First-principles data

formula & symmetry & case & theory & remark & result \\
\hline
Cr2GeS4 & Fd-3m & (110) surface, ending in half a plane of Cr over S & r2SCAN & - & average surface stress (f$_{xx}$ + f$_{yy}$)/2 (positive in tension) 1.5 N/m \\
monoclinic ZrO$_2$ & - & $\mathrm{F_{O}}$–$\mathrm{Vac_{Zr}}$ pair & r2SCAN & F_O–v_Zr can rearrange into a lower defect & metastable (−1/−2) double acceptor level above the valence band 1.12 eV; metastable (−2/−3) triple acceptor level above the valence band 0.91 eV \\